Simulation summary

1. trigonal Rb3Er(PO4)2 [P-3m1], (01-11) facet, terminated by a half-occupied layer of Rb over O, from the bulk band edges: r²SCAN (remark: 4f levels left out) surface ionization potential (IP) 5.16 eV
2. cubic zinc beryllium telluride ZnBe3Te4 [P-43m], (110) facet, terminated by ZnBeTe2 over Be2Te2, from the bulk band edges: r²SCAN surface ionization potential (IP) 5.36 eV